TaPtCu4 [F-43m] by MS1 -> volume of the unit cell (24 atoms) 300.0 Å³
trigonal NaMgBiI6 [P312] by r2SCAN -> volume of the unit cell (Z = 1) 361.2 Å³
cubic Pd2CuSn [Fm-3m] by PBEsol -> volume of the unit cell 242.0 Å³, number of formula units Z 4
tetragonal WO3 [P4/ncc] by r2SCAN -> volume of the unit cell 216.6 Å³, number of atoms in the cell 16